First-principles data

monoclinic NaHg₂ScO₄ (C2/m) | an optimally tuned hybrid (PBE-based, with a spin-orbit correction) | calculated smallest vertical gap minus fundamental gap at the optimally tuned hybrid level 0.31 eV
trigonal CdTa₂O₆ (P3̄1m) | an optimally tuned hybrid (PBE-based, with a spin-orbit correction) | calculated smallest vertical gap minus fundamental gap at the optimally tuned hybrid level 0.00 eV
tetragonal NaYCr₂O₈ (I4̄m2) | an optimally tuned hybrid (PBE-based, with a spin-orbit correction) | calculated smallest vertical gap minus fundamental gap at the optimally tuned hybrid level 0.00 eV
orthorhombic SrHfS₃ (Pnma) | an optimally tuned hybrid (PBE-based, with a spin-orbit correction) | calculated smallest vertical gap minus fundamental gap at the optimally tuned hybrid level 0.00 eV
Na2BiSbO6 (R3) | an optimally tuned hybrid (PBE-based, with a spin-orbit correction) | calculated smallest vertical gap minus fundamental gap at the optimally tuned hybrid level 0.09 eV
orthorhombic Tl₂BrCl (Pmn2₁) | an optimally tuned hybrid (PBE-based, with a spin-orbit correction) | calculated smallest vertical gap minus fundamental gap at the optimally tuned hybrid level 0.00 eV
tetragonal CsBaSb (P4/nmm) | an optimally tuned hybrid (PBE-based, with a spin-orbit correction) | calculated smallest vertical gap minus fundamental gap at the optimally tuned hybrid level 0.00 eV
monoclinic Ca₄SeS₃ (P2/c) | an optimally tuned hybrid (PBE-based, with a spin-orbit correction) | calculated smallest vertical gap minus fundamental gap at the optimally tuned hybrid level 0.00 eV
wurtzite MgTe | an optimally tuned hybrid (PBE-based, with a spin-orbit correction) | calculated smallest vertical gap minus fundamental gap at the optimally tuned hybrid level 0.00 eV
tetragonal Ca₂RhH₅ (P4/nmm) | an optimally tuned hybrid (PBE-based, with a spin-orbit correction) | calculated smallest vertical gap minus fundamental gap at the optimally tuned hybrid level 0.00 eV
hexagonal Tl₃OI (P6₃/mmc) | an optimally tuned hybrid (PBE-based, with a spin-orbit correction) | calculated smallest vertical gap minus fundamental gap at the optimally tuned hybrid level 0.00 eV
Na5TlS4 (Pmn21) | an optimally tuned hybrid (PBE-based, with a spin-orbit correction) | calculated smallest vertical gap minus fundamental gap at the optimally tuned hybrid level 0.00 eV
tetragonal Li₂TiSiO₅ (P4/nmm) | an optimally tuned hybrid (PBE-based) | calculated smallest vertical gap minus fundamental gap at the optimally tuned hybrid level 0.36 eV | tuned SR EXX fraction 26.5 % | spatial spread of the Wannier orbital on which the hybrid functional is tuned 1.15 Å²